crystal; symmetry; theory; 400–700 nm absorption cross section per volume of a sphere in water in the small-particle limit [μm²/μm³]; 700–1350 nm absorption cross section per volume of a sphere in water in the small-particle limit [μm²/μm³]
Al2Cu2PdPtZr2; P-4m2; r2SCAN; 15; 4.6
Bi2FeHo6; P-62m; r2SCAN+rVV10; 15; 6.8
YPt2GeSi; P4/nmm; r2SCAN; 19; 8.1
AlHf2N MAX phase; P63/mmc; r2SCAN; 12; 6.0
BaCu2Ga2; I4/mmm; r2SCAN; 24; 5.3
GeLa2Pd3Si4; P-4m2; r2SCAN; 16; 5.7
Au3Ba2Bi4Mg; P-4m2; r2SCAN+rVV10; 14; 6.4
AlMgNi2; Fm-3m; r2SCAN; 24; 7.5
MgPPt; Pmc21; r2SCAN; 8.5; 6.2
Pt3Sn4; R-3m; r2SCAN; 13; 5.6
CScY2Zn; P4/mmm; r2SCAN; 15; 6.6
AgAlZn4; C2/c; r2SCAN; 6.4; 3.0